Calculated properties

| crystal | space group | case | theory | result |
|---|---|---|---|---|
| tetragonal Nb3Ta5 | #123 | (110) facet, film 7.0 angstroms in thickness | HSE06 | calculated band gap 0.0 eV |
| LaMgZn5 | Pnma | - | r2SCAN | quadrupole coupling size (Mg) 1.05 MHz; highest NQR line (Mg) 0.298 MHz |